First-principles data

Sr$_{2}$GeO$_{4}$ (P2$_{1}$/c, monoclinic), interstitial germanium | HSE06 | transition level ε(2+/4+) measured from the VBM: 2.42 eV | transition level ε(2+/4+) measured down from the CBM: 3.11 eV | transition level ε(0/2+) measured from the VBM: 3.41 eV | transition level ε(0/2+) measured down from the CBM: 2.12 eV | transition level ε(2-/0) measured from the VBM: 4.49 eV | transition level ε(2-/0) measured down from the CBM: 1.04 eV